Q: What does PBEsol give for Cd5PbSe6 (No. 12)?
A: The volume of the unit cell (Z = 2) is 556.6 Å³.

Q: What does PBEsol give for full-Heusler Rh2NiSn?
A: The cell volume V is 227.8 Å³ and the number of atoms in the cell is 16.

Task: estimate the PW91 result for Si4C3Ge (No. 186).
Answer: volume of the unit cell (16 atoms) 204.7 Å³

Q: What does vdW-DF give for FeN4 (No. 2)?
A: The volume of the conventional unit cell (5 atoms) is 39.60 Å³ and the volume per atom is 7.920 Å³.

Q: What does r2SCAN give for Mg2NbCu3 (No. 123)?
A: The unit cell volume (6 atoms) is 89.84 Å³.

Task: estimate the r2SCAN result for Pt3Cd2 (No. 83).
Answer: conventional cell volume 166.4 Å³, number of atoms in the cell 10 and volume per atom 16.64 Å³

Task: estimate the GFN1-xTB (tight binding) result for Al3PAs2 (No. 44).
Answer: conventional cell volume 257.9 Å³, number of formula units Z 2 and volume per atom 21.49 Å³

Q: What does r2SCAN give for Rb(HF)F·H2O (No. 9)?
A: The cell volume (28 atoms) is 349.7 Å³ and the volume per atom is 12.49 Å³.

Task: estimate the r²SCAN+rVV10 result for Ag2Ta2Se5 (No. 11).
Answer: conventional cell volume (72 atoms) 1606 Å³

Task: estimate the r2SCAN result for CaZrV2O8 (No. 119).
Answer: unit-cell volume 301.9 Å³, number of atoms in the cell 24 and volume per atom 12.58 Å³

Task: estimate the PET-OMat-S (machine-learned potential) result for HfNb3CN3 (No. 38).
Answer: cell volume V (Z = 2) 182.3 Å³

Task: estimate the PET-OMAD-S (machine-learned potential) result for In2AlPAs2 (No. 164).
Answer: conventional cell volume (Z = 1) 122.1 Å³

Q: What does vdW-DF2 give for Tl2CdSnSe4 (No. 121)?
A: The unit cell volume (Z = 2) is 525.0 Å³.

Task: estimate the LDA result for KBi4O6I (No. 191).
Answer: unit-cell volume (Z = 1) 285.3 Å³ and volume per atom 23.78 Å³

Q: What does PBEsol give for ZnSc2GeO6 (No. 87)?
A: The unit cell volume (20 atoms) is 207.3 Å³.

Q: What does r²SCAN+D4 give for ZrSeCl3 (No. 13)?
A: The unit cell volume (Z = 4) is 556.0 Å³ and the volume per atom is 27.80 Å³.

Q: What does MACE-MPA-0 (machine-learned potential) give for In3AlP4 (No. 25)?
A: The volume of the unit cell is 200.3 Å³ and the number of formula units Z is 1.

Q: What does r2SCAN give for TiAs (No. 225)?
A: The volume of the unit cell is 139.0 Å³, the number of atoms in the cell is 8 and the volume per atom is 17.38 Å³.

Task: estimate the SCAN result for vacancy-ordered double perovskite Cs2SnCl6 (No. 225).
Answer: unit cell volume (36 atoms) 1116 Å³

Q: What does r2SCAN give for LaPdP (No. 109)?
A: The unit cell volume is 255.3 Å³ and the number of atoms in the cell is 12.

Q: What does r²SCANh give for RbCd26S26F (Fm-3m)?
A: The volume of the conventional unit cell (Z = 4) is 4400 Å³ and the volume per atom is 20.37 Å³.

Task: estimate the SevenNet-l3i5 (machine-learned potential) result for V3Mo (No. 63).
Answer: unit-cell volume 223.0 Å³ and number of atoms in the cell 16

Task: estimate the LDA result for 1T-NbS2.
Answer: unit-cell volume (3 atoms) 52.94 Å³

Q: What does HSE06 give for YbNi2P2 (Fmmm)?
A: The unit cell volume (Z = 4) is 277.7 Å³ and the volume per atom is 13.88 Å³.